Calculated properties

formula & symmetry & functional & remark & result \\
\hline
monoclinic Mn2HgPbCl8 & P2/m & r²SCAN+U+rVV10 & - & unit-cell volume (Z = 1) 301.6 Å³ \\
rhombohedral Si5C3Ge2 & R3m & DFT-LDA & - & unit cell volume (hexagonal axes) 424.8 Å³; number of atoms in the cell 30 \\
orthorhombic CoCu2Ba2O2SeS & Cmmm & r²SCAN & doubtful: the cell isn't fully relaxed & cell volume V 641.9 Å³; number of atoms in the cell 36 \\
hexagonal Ge3Si3N8 & P-6 & PET-OMAD-S (machine-learned potential) & - & unit cell volume 159.3 Å³; number of formula units Z 1 \\
tetragonal ZnRhLa2C & P4/mmm & HSE12+SOC & - & volume of the unit cell (5 atoms) 110.9 Å³ \\
La2FeO4 & Fmmm & GGA-PBEsol & not the ground state & unit cell volume (28 atoms) 374.4 Å³ \\
rhombohedral GaPbAg4La2 & R-3m & DFT-LDA & - & cell volume (hexagonal axes, Z = 3) 516.5 Å³ \\
Cs2InBr5 & P4/mmm & PET-MAD-S 1.6 (machine-learned potential) & - & unit cell volume 328.0 Å³; number of atoms in the cell 8 \\
GeSiO4 & C2 & MACE-MPA-0 (machine-learned potential) & - & unit cell volume (24 atoms) 397.0 Å³ \\
CdZnSnO4 & Imma & MACE-MPA-0 (machine-learned potential) & - & unit cell volume 369.2 Å³; number of atoms in the cell 28 \\
HfZrTiNi3PdAs4 & Pm & r²SCAN & - & conventional cell volume (Z = 1) 175.8 Å³; volume per atom 15.98 Å³ \\
α-lanthanum sulfide & - & GGA-PBEsol & - & cell volume V (20 atoms) 482.2 Å³ \\
tetragonal CdBeO2 & I-42d & SCAN+rVV10 & - & conventional cell volume 165.2 Å³; number of formula units Z 4 \\
triclinic TlSb2Se & P-1 & GGA-PBEsol & - & volume of the unit cell (Z = 2) 245.2 Å³ \\
tetragonal Sn5Si3 & P-4m2 & r²SCAN & - & unit cell volume 231.2 Å³; number of formula units Z 1; volume per atom 28.90 Å³ \\
Ir2TaGa & I4/mmm & r²SCAN & - & conventional cell volume (8 atoms) 119.8 Å³ \\
cubic Be12NiLa & Fm-3c & r²SCAN+rVV10 & - & unit cell volume (112 atoms) 1163 Å³ \\
monoclinic IrSi3P3 & Cm & r²SCAN+rVV10 & - & cell volume V (14 atoms) 232.4 Å³ \\
LuInGa2O6 & Cm & GGA-PBE & - & volume of the unit cell (20 atoms) 258.3 Å³ \\
trigonal Ru2Cr2C & P-3m1 & GGA-PBE & - & conventional cell volume (Z = 1) 56.80 Å³; volume per atom 11.36 Å³ \\
rhombohedral Co7Fe2Y3 & R-3m & r²SCAN & - & unit cell volume (hexagonal axes, Z = 3) 534.2 Å³ \\
tetragonal NiPtFeMn & P4mm & DFT-LDA & - & conventional cell volume (Z = 1) 47.42 Å³ \\
tetragonal Ir2CsP2 & I4/mmm & r²SCAN & - & volume of the conventional unit cell 225.7 Å³; number of atoms in the cell 10; volume per atom 22.57 Å³ \\
tetragonal Hf2SrBaO6 & P4/mmm & DFT-LDA & - & cell volume 136.8 Å³; number of formula units Z 1; volume per atom 13.68 Å³ \\